formula	space group	functional	result
Cd<sub>4</sub>Zn<sub>2</sub>Te<sub>5</sub>Se	Cm	PET-MAD-S 1.6 (machine-learned potential)	unit-cell volume 762.4 Å³; number of formula units Z 2; volume per atom 31.77 Å³
YLaO<sub>2</sub>Se	P3m1	r²SCAN	unit-cell volume (Z = 1) 95.30 Å³
WCo<sub>3</sub>N<sub>5</sub>	C222<sub>1</sub>	r²SCAN	volume of the conventional unit cell 423.4 Å³; number of formula units Z 4
In<sub>2</sub>PAs	I-42d	PBEsol	volume of the unit cell 425.8 Å³; number of atoms in the cell 16
BaPt2BAs	I4mm	HSEsol	volume of the conventional unit cell (10 atoms) 194.3 Å³
Co<sub>2</sub>Sr<sub>2</sub>P<sub>2</sub>N	C2/m	r²SCAN	unit cell volume (Z = 2) 243.6 Å³
In<sub>3</sub>AuAg	P2/m	r²SCAN	volume of the unit cell (Z = 2) 230.9 Å³; volume per atom 23.09 Å³
Fr<sub>3</sub>B<sub>12</sub>H<sub>12</sub>At	R-3m	r²SCAN	unit-cell volume (hexagonal axes) 1288 Å³; number of formula units Z 3; volume per atom 15.33 Å³
ZrTc2	Fd-3m	r²SCAN	volume of the unit cell 408.0 Å³; number of atoms in the cell 24
Zr2Ru3Ir	P63/mmc	r²SCAN	volume of the conventional unit cell 197.2 Å³; number of atoms in the cell 12
PtRh	Pm-3m	TM	volume of the unit cell 29.35 Å³; number of atoms in the cell 2; volume per atom 14.67 Å³
Zn4Se3S	P-43m	r²SCAN	volume of the conventional unit cell 175.2 Å³; number of atoms in the cell 8; volume per atom 21.90 Å³